DFT results

Compound; Symmetry; System; Method; Remark; Result
2H beta-gallium selenide; -; conduction electrons; PBEsol on HSE06 bands; "Along at least one direction, the mobility isn't converged; The power factor isn't converged with the carriers' mesh of wavevectors"; "effective DOS N_eff (T = 300 K) 0.53 ×10¹⁹ per cm³; modeled Seebeck coefficient at a carrier concentration of 1 × 10¹⁸ cm⁻³ and 300 K -330 μV K⁻¹; modeled maximum power factor at room temperature 10 μW/(cm K²); high-frequency relative permittivity 6.60; static relative permittivity 8.7; ħω_max 38 meV"
Ti2PtAl3; R-3m; -; PET-OMat-S (machine-learned potential); -; frequency of the lowest Γ-point optical mode (negative values denote imaginary frequencies) 87.18 cm⁻¹
NaTlF2; P4/nmm; -; HSE; -; calculated bandgap 3.95 eV
SrCa(CO3)2; R-3; -; diffusion Monte Carlo on cohesion (with LDA's fixed nodes, against r2SCAN); -; diffusion Monte Carlo correction to the cohesive energy -0.07 eV per atom
chalcopyrite copper aluminum diselenide; -; Ir_{Al}, substitution level 1/10; LDA; doubtful: it includes the strain energy of another functional's geometry; substitution energy E_sub 3.90 eV
Cr3TeSe2; Cmcm; -; PBEsol+DMFT at 600 K with a fixed double counting; -; "relative DMFT spectral weight of the magnetic ions at the poorer gap edge (taken as 0 for no gap or a gap set by a wide band) 0.00 %; average long-lived magnetic moment of the Cr atoms from DMFT 4.01 μB"
CsYSe3O8; P-1; -; r2SCAN shifted to the HSE06 gap; -; "refractive index in the long-wavelength limit 1.83; high-frequency relative permittivity 3.35; n at 589 nm 1.86; long-wavelength birefringence 0.122; optical anisotropy Δn (589 nm) 0.134; Abbe no. 34"
Rb2BaCd2Se4; C2/m; -; r2SCAN+rVV10; -; "Bader volume averaged over Rb sites 30.1 Å³; Bader volume averaged over Ba sites 27.0 Å³; Bader volume averaged over Cd sites 21.4 Å³; Bader volume averaged over Se sites 40.4 Å³"
MgCoF6; R-3; -; r2SCAN+U and HSE06; -; highest polar longitudinal optical phonon frequency 727 cm⁻¹
Sr2Cu3ZnSb4; P-4m2; -; r²SCAN; -; "Sr 4d projected DOS at the Fermi level (states/eV per Sr atom) 0.085; Cu 3d projected DOS at the Fermi level (states/eV per Cu atom) 0.051; Zn 3d projected DOS at the Fermi level (states/eV per Zn atom) 0.003; Sb 5s projected DOS at the Fermi level (states/eV per Sb atom) 0.024; Sb 5p projected DOS at the Fermi level (states/eV per Sb atom) 0.18"
CaMnSb2; P4/nmm; -; mBEEF; not the ground state; "electronic density of states near the Fermi level (within about 0.2 eV) 0.490 states/eV per atom; spin polarization near the Fermi level -1.97 %; max. atomic spin moment m_s 3.753 μB"
Bi12SnO20; I23; -; r2SCAN shifted to the HSE06 gap; -; "refractive index in the long-wavelength limit 2.33; high-frequency relative permittivity 5.42; n at 589 nm 2.43; Abbe no. 18; direct absorption edge (α = 1 μm⁻¹) 3.98 eV; calculated absorption onset energy minus bandgap 0.47 eV"
Si2BP; I-42d; (1 1 2) slab, top layer BP, then Si, from the bulk band edges; HSE; -; surface IP 5.50 eV
amorphous Si0.47B0.29Al0.16Ge0.08O1.775; -; -; r2SCAN+rVV10; a learned potential made the glass; "Cahill-Pohl minimum thermal conductivity at room temperature 0.98 W m⁻¹ K⁻¹; Cahill-Pohl minimum thermal conductivity at high temperature 1.1 W m⁻¹ K⁻¹; longitudinal acoustic (LA) sound velocity v_LA 5.38 km/s; shear wave speed 3.16 km/s"
ZrFeCoIn; F-43m; -; PET-OMat-S (machine-learned potential); -; "isotropic aggregate V_P 5.416 km/s; aggregate shear-wave velocity V_S 3.111 km/s; Debye temperature (elastic) 413.9 K"
AgBiMnTeO6; P21; -; HSE; -; "calculated min. direct gap 3.32 eV; calculated band gap with SOC 3.07 eV; density 7.73 g/cm^3; energy above the convex hull of competing phases 90 meV/atom"